Formula	Space group	Functional	Average Hg-site bond length (4 nearest neighbors) [Å]
HgZnSeTe	Cc	PBEsol	2.734